Computed values

Task: estimate the DFT-PBEsol result for a Ge_P center (site 3 of 4) in As1 In4 P2 Sb1 (Cm, no. 8) (1 out of 8).
Answer: substitutional energy 1.1 eV

Task: estimate the MACE-MPA-0 (machine-learned potential) result for an In_Pd center in MnP-type palladium monosilicide (Pnma, no. 62) (1 out of 16).
Answer: substitutional energy 2.4 eV

Task: estimate the DFT (r2SCAN) result for an Al_B center (7-fold site) in iron tetraboride (FeB4) (P63/mmc, no. 194) (1 out of 32) (remark: doubtful).
Answer: substitutional energy 1.8 eV

Task: estimate the DFT-PBEsol result for a Sn_Pt center (site 3 of 3) in tetragonal Pt3Al (P4/mbm, no. 127) (1 out of 24) (remark: doubtful: a label or description may not fit the structure that was computed).
Answer: substitutional energy -0.2 eV

Task: estimate the MACE-MPA-0 (machine-learned potential) result for a Sc_Cu center (site 1 of 2) in famatinite-type Cu3AsSe4 (1 out of 12).
Answer: substitutional energy -2.6 eV